Calculated properties

crystal  space group  theory  result
Cu3Se2Br  Cc, #9  DFT-r2SCAN  electric field gradient V_zz at Br -2.81 ×10²¹ V/m²; Br-site field-gradient asymmetry parameter 0.24; modulus of the bromine nuclear quadrupole coupling e²Qq/h 21.0 MHz; highest Br NQR frequency 10.6 MHz
RbPbLaBr6  P-31c  r²SCAN+rVV10  electric field gradient V_zz at La 0.66 ×10²¹ V/m²; La-site field-gradient asymmetry parameter 0.00; modulus of the lanthanum nuclear quadrupole coupling e²Qq/h 3.28 MHz; highest La NQR frequency 0.703 MHz; electric field gradient V_zz at Br -8.74 ×10²¹ V/m²; Br-site field-gradient asymmetry parameter 0.88
KTl2TaCl8  P-1  r²SCAN+rVV10  electric field gradient V_zz at K -3.04 ×10²¹ V/m²; K-site field-gradient asymmetry parameter 0.54; modulus of the potassium nuclear quadrupole coupling e²Qq/h 4.43 MHz; highest K NQR frequency 2.32 MHz; electric field gradient V_zz at Tl 23.0 ×10²¹ V/m²; Tl-site field-gradient asymmetry parameter 0.81
LaTiSbO6  P-31c, #163  DFT-r2SCAN  electric field gradient V_zz at La -6.21 ×10²¹ V/m²; La-site field-gradient asymmetry parameter 0.00; modulus of the lanthanum nuclear quadrupole coupling e²Qq/h 31.0 MHz; highest La NQR frequency 6.63 MHz; electric field gradient V_zz at Ti 1.19 ×10²¹ V/m²; Ti-site field-gradient asymmetry parameter 0.00
AgMgF3  R-3c, #167  DFT-r2SCAN  electric field gradient V_zz at Ag 3.58 ×10²¹ V/m²; Ag-site field-gradient asymmetry parameter 0.00; electric field gradient V_zz at Mg 0.128 ×10²¹ V/m²; Mg-site field-gradient asymmetry parameter 0.00; modulus of the magnesium nuclear quadrupole coupling e²Qq/h 0.616 MHz; highest Mg NQR frequency 0.185 MHz
La3Cu2S6  I4/mmm, #139  DFT-r2SCAN  electric field gradient V_zz at Cu -1.59 ×10²¹ V/m²; Cu-site field-gradient asymmetry parameter 0.00; modulus of the copper nuclear quadrupole coupling e²Qq/h 8.43 MHz; highest Cu NQR frequency 4.22 MHz
Mo2Mn3Fe  P6_3/mmc, #194  DFT-r2SCAN  electric field gradient V_zz at Mo -3.23 ×10²¹ V/m²; Mo-site field-gradient asymmetry parameter 0.15; modulus of the molybdenum nuclear quadrupole coupling e²Qq/h 1.72 MHz; highest Mo NQR frequency 0.512 MHz; electric field gradient V_zz at Mn -2.14 ×10²¹ V/m²; Mn-site field-gradient asymmetry parameter 0.08
Sr2CaCu2  P4/mbm, #127  DFT-r2SCAN  electric field gradient V_zz at Sr 3.17 ×10²¹ V/m²; Sr-site field-gradient asymmetry parameter 0.89; modulus of the strontium nuclear quadrupole coupling e²Qq/h 23.4 MHz; highest Sr NQR frequency 3.64 MHz; electric field gradient V_zz at Ca 0.78 ×10²¹ V/m²; Ca-site field-gradient asymmetry parameter 0.00
Zn2Mn3O8  P6_3mc, #186  r²SCAN+U  electric field gradient V_zz at Mn 5.44 ×10²¹ V/m²; Mn-site field-gradient asymmetry parameter 0.10; modulus of the manganese nuclear quadrupole coupling e²Qq/h 43.4 MHz; highest Mn NQR frequency 13.0 MHz
TiCuAu2  Pmmm, #47  DFT-r2SCAN  electric field gradient V_zz at Ti 2.45 ×10²¹ V/m²; Ti-site field-gradient asymmetry parameter 0.18; modulus of the titanium nuclear quadrupole coupling e²Qq/h 14.7 MHz; highest Ti NQR frequency 3.13 MHz; electric field gradient V_zz at Cu 0.82 ×10²¹ V/m²; Cu-site field-gradient asymmetry parameter 0.46
Lu3TlN  Pm-3m, #221  DFT-r2SCAN  electric field gradient V_zz at Lu -37.5 ×10²¹ V/m²; Lu-site field-gradient asymmetry parameter 0.00; modulus of the lutetium nuclear quadrupole coupling e²Qq/h 3162 MHz; highest Lu NQR frequency 677 MHz; electric field gradient V_zz at Tl 0.00 ×10²¹ V/m²; electric field gradient V_zz at N 0.00 ×10²¹ V/m²
Ga27As26N  P1, #1  DFT-r2SCAN  electric field gradient V_zz at N 0.41 ×10²¹ V/m²; N-site field-gradient asymmetry parameter 0.82; modulus of the nitrogen nuclear quadrupole coupling e²Qq/h 0.204 MHz; highest N NQR frequency 0.195 MHz
ordered Hf0.5Zr0.5Si  Pmc2_1, #26  DFT-r2SCAN  electric field gradient V_zz at Hf -3.70 ×10²¹ V/m²; Hf-site field-gradient asymmetry parameter 0.28; modulus of the hafnium nuclear quadrupole coupling e²Qq/h 302 MHz; highest Hf NQR frequency 64.2 MHz; electric field gradient V_zz at Zr -1.72 ×10²¹ V/m²; Zr-site field-gradient asymmetry parameter 0.01
NiPdAuIn  Pmmm, #47  DFT-r2SCAN  electric field gradient V_zz at Ni -3.05 ×10²¹ V/m²; Ni-site field-gradient asymmetry parameter 0.16; modulus of the nickel nuclear quadrupole coupling e²Qq/h 11.9 MHz; highest Ni NQR frequency 6.00 MHz; electric field gradient V_zz at Pd -7.00 ×10²¹ V/m²; Pd-site field-gradient asymmetry parameter 0.05
AgHgBrF2  P2_1/m, #11  r²SCAN+rVV10  electric field gradient V_zz at Ag 4.97 ×10²¹ V/m²; Ag-site field-gradient asymmetry parameter 0.62; electric field gradient V_zz at Br 32.0 ×10²¹ V/m²; Br-site field-gradient asymmetry parameter 0.48; modulus of the bromine nuclear quadrupole coupling e²Qq/h 239 MHz; highest Br NQR frequency 124 MHz
Y2NiIn3  Pmm2, #25  DFT-r2SCAN  electric field gradient V_zz at Ni 4.66 ×10²¹ V/m²; Ni-site field-gradient asymmetry parameter 0.60; modulus of the nickel nuclear quadrupole coupling e²Qq/h 18.3 MHz; highest Ni NQR frequency 9.66 MHz
Sr4SbS2  Cmcm  r²SCAN+rVV10  electric field gradient V_zz at Sb -15.3 ×10²¹ V/m²; Sb-site field-gradient asymmetry parameter 0.57; modulus of the antimony nuclear quadrupole coupling e²Qq/h 200 MHz; highest Sb NQR frequency 56.9 MHz; electric field gradient V_zz at S 1.26 ×10²¹ V/m²; S-site field-gradient asymmetry parameter 0.38
Ba4Bi3O11  Amm2, #38  DFT-r2SCAN  electric field gradient V_zz at Ba -11.2 ×10²¹ V/m²; Ba-site field-gradient asymmetry parameter 0.39; modulus of the barium nuclear quadrupole coupling e²Qq/h 64.0 MHz; highest Ba NQR frequency 32.8 MHz
EuVF6  R-3, #148  r²SCAN+U  electric field gradient V_zz at V 7.72 ×10²¹ V/m²; V-site field-gradient asymmetry parameter 0.35; modulus of the vanadium nuclear quadrupole coupling e²Qq/h 9.70 MHz; highest V NQR frequency 2.05 MHz; electric field gradient V_zz at F 7.03 ×10²¹ V/m²; F-site field-gradient asymmetry parameter 0.17
AgNbSe2  P6_3/mmc, #194  DFT-r2SCAN  electric field gradient V_zz at Ag -16.9 ×10²¹ V/m²; Ag-site field-gradient asymmetry parameter 0.00; electric field gradient V_zz at Nb -5.02 ×10²¹ V/m²; Nb-site field-gradient asymmetry parameter 0.00; modulus of the niobium nuclear quadrupole coupling e²Qq/h 38.9 MHz; highest Nb NQR frequency 6.48 MHz
Ti2Fe2RuIrAl2  P-4m2, #115  DFT-r2SCAN  electric field gradient V_zz at Ru 2.96 ×10²¹ V/m²
Pt9GaAl2  P4/mmm, #123  DFT-r2SCAN  electric field gradient V_zz at Ga 0.65 ×10²¹ V/m²; Ga-site field-gradient asymmetry parameter 0.00; modulus of the gallium nuclear quadrupole coupling e²Qq/h 2.68 MHz; highest Ga NQR frequency 1.34 MHz; electric field gradient V_zz at Al -0.10 ×10²¹ V/m²; Al-site field-gradient asymmetry parameter 0.00
Ag2MgSnTe4  I-4, #82  r²SCAN+rVV10  electric field gradient V_zz at Mg -0.07 ×10²¹ V/m²; Mg-site field-gradient asymmetry parameter 0.00; modulus of the magnesium nuclear quadrupole coupling e²Qq/h 0.338 MHz; highest Mg NQR frequency 0.101 MHz; electric field gradient V_zz at Sn -0.27 ×10²¹ V/m²; Sn-site field-gradient asymmetry parameter 0.00
Ca3Ni6Ge2  Im-3m, #229  DFT-r2SCAN  electric field gradient V_zz at Ca 3.52 ×10²¹ V/m²; Ca-site field-gradient asymmetry parameter 0.00; modulus of the calcium nuclear quadrupole coupling e²Qq/h 3.47 MHz; highest Ca NQR frequency 0.744 MHz; electric field gradient V_zz at Ni -3.14 ×10²¹ V/m²; Ni-site field-gradient asymmetry parameter 0.13